Computed values

1. triclinic CaO5SV in P-1: r²SCAN magnetic moment 0.00 μB per atom